RhFeScSi2 in I-4m2
functional: r²SCAN
net spin moment: 0.0 μB/atom

BiIn2Sc5 in I4/mcm
functional: r²SCAN
electron occupation of the 3d subshell per scandium atom: 1.8
scandium 3d band centre (filled states only, Fermi level at zero): -1.44 eV
electron occupation of the 5s subshell per indium atom: 1.3
indium 5s band centre (filled states only, Fermi level at zero): -5.93 eV
electron occupation of the 5p subshell per indium atom: 2.7
indium 5p band centre (filled states only, Fermi level at zero): -2.05 eV

VBaPO6 in P312
functional: r²SCAN
computed minimum vertical band gap: 1.758 eV

Pnma Sb2S3(100) on P-43m Cu3VSe4(110)
functional: r2SCAN+rVV10
separation work: 0.47 J m-2
shortest nearest-neighbor distance across the interface: 2.20 Å
interface dipole: -0.47 eV

Pt5Pd2Zn in C2/m
functional: AM05
electronic density of states near the Fermi level (within about 0.4 eV): 1.007 states/eV per atom

Nb3In/H-terminated diamond (111)
functional: r2SCAN with HSE06 band edges
remark: this method failed its lab check
electron injection barrier: 4.71 eV
hole injection barrier: 0.58 eV

Fe7Nb2Ta4H3 in R32
functional: r²SCAN
mass per unit volume: 10.95 g/cm3
ΔE vs. competing phases: 91 meV/atom
E_coh per atom: 5.33 eV per atom
DOS(EF): 0.69 per eV per atom

I41/amd HfSiO4(101) on P63/mmc BN(0001)
functional: r2SCAN+rVV10
separation work: 0.541 J m-2
shortest nearest-neighbor distance across the interface: 2.61 Å
interface dipole: 0.756 eV